DFT results

According to r2SCAN meta-GGA, Mn2VGe [F-43m, cubic] has a volume of the conventional unit cell of 229.4 Å³ and a number of formula units Z of 4.
According to DFT (PBE), SmMn5Ga7 [Imm2] has a volume of the unit cell (26 atoms) of 395.2 Å³.
According to SevenNet-0 (machine-learned potential), Ga2NAs [P-4m2] has a volume of the unit cell (Z = 1) of 69.64 Å³.
At the DFT-LDA level, YNi3 [Pm-3m, cubic] shows a conventional cell volume (4 atoms) of 52.49 Å³.
At the PET-MAD-S 1.6 (machine-learned potential) level, GaAlAs2 [Pmn2_1, orthorhombic] shows a unit cell volume of 183.1 Å³ and a number of formula units Z of 2.
According to DFT (PBE), ordered Na0.5Li0.5AlSe2 [P4/mmm, tetragonal] has a unit cell volume (8 atoms) of 157.5 Å³.
According to MACE-MPA-0 (machine-learned potential), FeCoB2 [Pmn2_1, orthorhombic] has a conventional cell volume of 61.77 Å³ and a number of atoms in the cell of 8.
At the r2SCAN+rVV10 level, RbScS2 [R-3m, rhombohedral] shows a conventional cell volume (hexagonal axes, Z = 3) of 288.1 Å³ and a volume per atom of 24.01 Å³.
At the r2SCAN meta-GGA level, Al2Te3 (aluminium telluride) [Cmc2_1, orthorhombic] shows a conventional cell volume of 656.8 Å³, a number of atoms in the cell of 20 and a volume per atom of 32.84 Å³.
According to DFT-LDA, W16Mo15Ru [Immm, orthorhombic] has a volume of the conventional unit cell (Z = 2) of 972.2 Å³.
At the GFN1-xTB (tight binding) level, B8N6PAs [Pmm2, orthorhombic] shows a unit cell volume of 162.1 Å³, a number of atoms in the cell of 16 and a volume per atom of 10.13 Å³.
According to DFT (PBEsol), AgAlO2 (silver aluminum oxide) [I-42d, tetragonal] has a cell volume (16 atoms) of 200.4 Å³.
At the PET-OMat-S (machine-learned potential) level, MnTiF6 (manganese(II) hexafluorotitanate) [Fm-3m, cubic] shows a unit-cell volume of 518.5 Å³ and a number of atoms in the cell of 32.
According to DFT (PBE), NdPtSn [P-62m, hexagonal] has a conventional cell volume of 210.2 Å³ and a number of formula units Z of 3.
At the r2SCAN+rVV10 level, ThSnCl6 [P-6] shows a conventional cell volume of 205.9 Å³, a number of atoms in the cell of 8 and a volume per atom of 25.74 Å³.
According to HSE06 hybrid DFT, ZrPSe [Immm] has a volume of the conventional unit cell (12 atoms) of 228.2 Å³ and a volume per atom of 19.02 Å³.
According to PET-MAD-S 1.6 (machine-learned potential), HfTiSe4 [Pc] has a cell volume of 259.9 Å³ and a number of atoms in the cell of 12.
According to WC, ordered In0.5Al0.5As0.5Sb0.5 [R3m, rhombohedral] has a cell volume V (hexagonal axes) of 341.8 Å³ and a number of atoms in the cell of 12.
According to r2SCAN meta-GGA, Zr5Mo [C2/m, monoclinic] has a unit cell volume of 260.5 Å³, a number of formula units Z of 2 and a volume per atom of 21.71 Å³.
According to r2SCAN meta-GGA, Mn2Pt5Ga [Pbam, orthorhombic] has a unit cell volume of 237.6 Å³ and a number of formula units Z of 2.
According to AM05, PbVO2H [P4/mmm] (remark: not the ground state; doubtful) has a unit cell volume of 56.68 Å³ and a number of atoms in the cell of 5.
At the HSE06 hybrid DFT level, TiMoGe2Si2 [F222, orthorhombic] shows a volume of the conventional unit cell (Z = 4) of 346.3 Å³.
At the HSE06 hybrid DFT level, MnZnF4 [P-1, triclinic] (remark: not the ground state) shows a cell volume V (24 atoms) of 295.5 Å³.
According to r2SCAN meta-GGA, ordered NaMg0.5Zn0.5As [P-4m2, tetragonal] has a conventional cell volume (6 atoms) of 129.7 Å³.